Compound  Symmetry  Method  States at the Fermi level per eV per atom of its element (Co 3d)  States at the Fermi level per eV per atom of its element (Pt 5d)  States at the Fermi level per eV per atom of its element (Zn 3d)
CoPt9Zn2  No. 123  r²SCAN  0.53  0.80  0.008